Calculated properties

With r2SCAN+rVV10, we obtain for monoclinic SnFe8Se18 (P2_1, monoclinic) a volume of the conventional unit cell (Z = 2) of 938.0 Å³.
With r²SCAN, we obtain for monoclinic Ba2Si3O8 (P2_1/c, monoclinic) a volume of the conventional unit cell (52 atoms) of 819.0 Å³.
Calculations on tetragonal AlGa2NAs2 (I-4m2, tetragonal) with GGA-PBE yield a volume of the conventional unit cell (12 atoms) of 229.6 Å³ and a volume per atom of 19.13 Å³.
Calculations on orthorhombic Cd2AgTlSe4 (Pmn2_1, orthorhombic) with r2SCAN+rVV10 yield a volume of the conventional unit cell (Z = 2) of 457.1 Å³.
With GGA-PBEsol, we obtain for trigonal In3Au3Ni3Cu (P3m1, trigonal) a volume of the conventional unit cell of 164.7 Å³, a number of atoms in the cell of 10 and a volume per atom of 16.47 Å³.
Calculations on rhombohedral GaCdSbS (R3m, rhombohedral) with r²SCAN yield a volume of the conventional unit cell (hexagonal axes) of 326.3 Å³ and a number of formula units Z of 3.
Calculations on cubic Al2BiLaO6 (Fm-3m, cubic) with PET-OMat-S (machine-learned potential) yield a volume of the conventional unit cell of 438.3 Å³ and a number of atoms in the cell of 40.
With PET-OMat-S (machine-learned potential), we obtain for orthorhombic CdAlAu4Ca4 (Pmmm, orthorhombic) a volume of the conventional unit cell (Z = 1) of 244.1 Å³ and a volume per atom of 24.41 Å³.